{"formula": "GeIrF6", "sg": "R-3", "xc": "SevenNet-0 (machine-learned potential)", "cell volume (hexagonal axes, Z = 3) [Å³]": 309.4}
{"formula": "Ba2Pd6GaP", "sg": "R-3m", "xc": "r2SCAN meta-GGA", "cell volume (hexagonal axes, Z = 3) [Å³]": 633.6}
{"formula": "InBiO2", "sg": "P63/mmc", "xc": "DFT (PBE)", "cell volume [Å³]": 158.0, "number of formula units Z": 2, "volume per atom [Å³]": 19.75}
{"formula": "BaSn", "sg": "R-3m", "xc": "PET-OMat-S (machine-learned potential)", "cell volume (hexagonal axes) [Å³]": 250.4, "number of formula units Z": 3}
{"formula": "BaUS3", "sg": "Pnma", "xc": "r2SCAN meta-GGA", "cell volume (20 atoms) [Å³]": 570.0}
{"formula": "O", "sg": "P42/mnm", "xc": "rVV10", "remark": "doubtful: two programs disagree under rVV10", "cell volume [Å³]": 66.88, "number of atoms in the cell": 4}
{"formula": "Ag5BiSeS3", "sg": "P-1", "xc": "r2SCAN+rVV10", "cell volume [Å³]": 1676, "number of atoms in the cell": 80}
{"formula": "CaCoCrWSe6", "sg": "P-1", "xc": "r2SCAN meta-GGA", "cell volume (Z = 6) [Å³]": 1354}
{"formula": "HfSiO4", "sg": "P21", "xc": "r2SCAN meta-GGA", "cell volume [Å³]": 482.5, "number of atoms in the cell": 24}
{"formula": "AgSbSeO2F6", "sg": "P21/c", "xc": "r2SCAN meta-GGA", "cell volume (Z = 4) [Å³]": 682.9}
{"formula": "K2Na4O3", "sg": "P-3m1", "xc": "r2SCAN+rVV10", "cell volume [Å³]": 149.1, "number of formula units Z": 1}
{"formula": "CSi4", "sg": "I41/amd", "xc": "PET-OMAD-S (machine-learned potential)", "cell volume [Å³]": 312.9, "number of formula units Z": 4}
{"formula": "CsNaMg2P2", "sg": "P4mm", "xc": "SCAN+rVV10", "cell volume [Å³]": 159.5, "number of formula units Z": 1, "volume per atom [Å³]": 26.59}
{"formula": "HfPb2GeO8", "sg": "Cmm2", "xc": "optPBE-vdW", "cell volume (24 atoms) [Å³]": 310.2, "volume per atom [Å³]": 12.93}
{"formula": "Ca2Sc2O5", "sg": "Pnma", "xc": "r2SCAN+rVV10", "cell volume [Å³]": 484.6, "number of atoms in the cell": 36}
{"formula": "CdZnS2", "sg": "P3m1", "xc": "PET-MAD-S 1.6+D3(BJ) (machine-learned potential)", "cell volume [Å³]": 88.06, "number of atoms in the cell": 4}
{"formula": "YLuSi2O7", "sg": "C2", "xc": "DFT (PBEsol)", "cell volume [Å³]": 280.2, "number of formula units Z": 2}
{"formula": "BaSbAsBi", "sg": "Cm", "xc": "CAM-B3LYP", "cell volume (Z = 4) [Å³]": 569.9}
{"formula": "ZnTe", "sg": "R3m", "xc": "DFT (PBEsol)", "cell volume (hexagonal axes, Z = 3) [Å³]": 167.6}
{"formula": "TiNiSi", "sg": "P-62m", "xc": "RPBE", "cell volume (Z = 3) [Å³]": 122.3}
{"formula": "Sc3SbIn2F14", "sg": "Imm2", "xc": "PET-MAD-S 1.6 (machine-learned potential)", "cell volume (40 atoms) [Å³]": 604.5}
{"formula": "PtInSn", "sg": "I-4m2", "xc": "DFT (PBEsol)", "cell volume [Å³]": 131.2, "number of formula units Z": 2}
{"formula": "In4AlPSb4", "sg": "Imm2", "xc": "r2SCAN meta-GGA", "cell volume [Å³]": 635.3, "number of atoms in the cell": 20}
{"formula": "Al3PAsSb", "sg": "P3m1", "xc": "PET-OMAD-S (machine-learned potential)", "cell volume [Å³]": 287.2, "number of formula units Z": 2}